r2SCAN meta-GGA run on strontium palladium zinc silicide (Sr2Pd4ZnSi3) (P-4m2) finished: E above hull = 17 meV/atom, energy of cohesion = 4.27 eV/atom, DOS at the Fermi level = 0.49 per eV per atom, bare Sommerfeld coefficient = 11.6 mJ/(mol K²), mass density = 6.65 g/cm³
r2SCAN meta-GGA run on lithium tantalum oxide (LiTa3O8) (P2_1/c) finished: C_v(50 K) = 32 J/(mol K), C_v(100 K) = 89 J/(mol K), C_v(200 K) = 175 J/(mol K), C_v(298 K) = 223 J/(mol K), C_v(600 K) = 275 J/(mol K), C_v(1000 K) = 289 J/(mol K)
r2SCAN meta-GGA run on tetragonal triuranium silicide (U3Si) finished: E above hull = 5 meV/atom, energy of cohesion = 5.52 eV/atom, DOS at the Fermi level = 1.56 per eV per atom, bare Sommerfeld coefficient = 14.72 mJ/(mol K²), mass density = 16.17 g/cm³, formation energy with SOC = -0.264 eV/atom [expt.: density 15.59 g/cm³ (X-ray), formation enthalpy -22 kcal/mol (298 K)]
PBEsol+DMFT run on D022 niobium trialuminide (NbAl3) finished: γ = 1.716 mJ/(mol K²)
PBEsol+DMFT run on strontium nickel germanide (SrNiGe3) (Fmm2) finished: γ = 4.135 mJ/(mol K²)
PBEsol+DMFT run on Ta-Ti-Nb compound Ta2TiNb3 (R-3m), using the Ta2Nb3V cell parameters finished: γ = 18.150 mJ/(mol K²)
r2SCAN with the coupling to phonons run on V2AlC MAX phase (P63/mmc) finished: electronic specific heat coefficient γ calculated with r2SCAN = 8.60 mJ/(mol K²) [expt.: Sommerfeld coefficient 9.08 mJ/(mol K²) (MAX phase, low-temperature heat capacity)]
r2SCAN meta-GGA run on Cu2MnGeTe2S2 (C2) finished: phonon contribution to the entropy (T = 50 K) = 41.6 J/(mol K), phonon contribution to the entropy (T = 100 K) = 110.4 J/(mol K), phonon contribution to the entropy (T = 200 K) = 216.8 J/(mol K), phonon contribution to the entropy (T = 298 K) = 288.8 J/(mol K), phonon contribution to the entropy (T = 600 K) = 424.0 J/(mol K), phonon contribution to the entropy (T = 1000 K) = 524.8 J/(mol K)
r2SCAN meta-GGA run on titanium platinum oxide (Ti3PtO) (I4/mcm) finished: E above hull = 0.0 meV/atom, energy of cohesion = 6.15 eV/atom, DOS at the Fermi level = 0.71 per eV per atom, bare Sommerfeld coefficient = 8.35 mJ/(mol K²), mass density = 8.67 g/cm³, formation energy with SOC = -1.636 eV/atom
r2SCAN meta-GGA run on La-Mg-Ag compound LaMg4Ag (P-62m) finished: E above hull = 0.0 meV/atom, energy of cohesion = 2.46 eV/atom, DOS at the Fermi level = 0.62 per eV per atom, bare Sommerfeld coefficient = 8.82 mJ/(mol K²), mass density = 3.90 g/cm³
r2SCAN, harmonic, at constant volume run on magnesium zirconium nitride (MgZrN2) (I4_1/amd) finished: harmonic heat capacity C_V at 298 K (r2SCAN) = 76.0 J/(mol K)
r2SCAN meta-GGA run on Ni-Rh-Pt compound Ni4RhPt4 (I4/mmm) finished: E above hull = 42 meV/atom, energy of cohesion = 5.27 eV/atom, DOS at the Fermi level = 0.94 per eV per atom, bare Sommerfeld coefficient = 19.98 mJ/(mol K²), mass density = 15.53 g/cm³, formation energy with SOC = -0.068 eV/atom
r2SCAN+rVV10 run on aluminum bismuth antimonide (Al2BiSb) (I-42d) finished: phonon contribution to the entropy (T = 50 K) = 24.4 J/(mol K), phonon contribution to the entropy (T = 100 K) = 55.6 J/(mol K), phonon contribution to the entropy (T = 200 K) = 105.2 J/(mol K), phonon contribution to the entropy (T = 298 K) = 140.4 J/(mol K), phonon contribution to the entropy (T = 600 K) = 206.8 J/(mol K), phonon contribution to the entropy (T = 1000 K) = 257.2 J/(mol K)
PBEsol+DMFT run on iridium cobalt palladium silicide (Ir2CoPdSi2) (P3m1) finished: γ = 26.802 mJ/(mol K²)
r2SCAN meta-GGA run on La-Mg-Al compound La15Mg4Al (P4/mmm) finished: E above hull = 87 meV/atom, energy of cohesion = 3.49 eV/atom, DOS at the Fermi level = 1.16 per eV per atom, bare Sommerfeld coefficient = 54.4 mJ/(mol K²), mass density = 5.49 g/cm³
DFT (PBEsol) run on CuPd (P-6m2) finished: 298.15 K entropy = 69.44 J/(mol K)
r2SCAN meta-GGA run on barium cerium yttrium oxide (Ba2CeYO6) (P2_1/c) finished: E above hull = 83 meV/atom, energy of cohesion = 6.12 eV/atom, DOS at the Fermi level = 0.52 per eV per atom, bare Sommerfeld coefficient = 12.3 mJ/(mol K²), mass density = 5.92 g/cm³
r2SCAN meta-GGA run on magnesium silicide (Mg9Si5) (P6_3/m) finished: C_v(50 K) = 52 J/(mol K), C_v(100 K) = 171 J/(mol K), C_v(200 K) = 281 J/(mol K), C_v(298 K) = 316 J/(mol K), C_v(600 K) = 340 J/(mol K), C_v(1000 K) = 346 J/(mol K)
r2SCAN meta-GGA run on Ca3Cu2Al2 (Pbcm) finished: E above hull = 17 meV/atom, energy of cohesion = 3.27 eV/atom, DOS at the Fermi level = 0.49 per eV per atom, bare Sommerfeld coefficient = 8.05 mJ/(mol K²), mass density = 3.12 g/cm³
PBEsol+DMFT run on tantalum tungsten vanadium carbide (TaWV2C4) (C2/m) finished: γ = 8.832 mJ/(mol K²)
PBEsol+DMFT run on Pt3Ni (Pmmm), (110) surface, 4.4 Å film finished: γ = 30.348 mJ/(mol K²)
PBEsol+DMFT run on Sr2ZnNi3Si4N2 (C222) finished: γ = 10.44 mJ/(mol K²)
PET-MAD, harmonic, at constant volume, on a structure that the potential relaxed and DFT didn't run on Nb2OTe2 (P2_1/m) finished: constant-volume heat capacity C_V at 298 K (MLIP, harmonic approximation) = 112.5 J/(mol K)
r2SCAN meta-GGA run on Pt-Bi compound Pt2Bi (C2/m) finished: E above hull = 60 meV/atom, energy of cohesion = 4.67 eV/atom, DOS at the Fermi level = 0.52 per eV per atom, bare Sommerfeld coefficient = 3.66 mJ/(mol K²), mass density = 15.82 g/cm³, formation energy with SOC = -0.032 eV/atom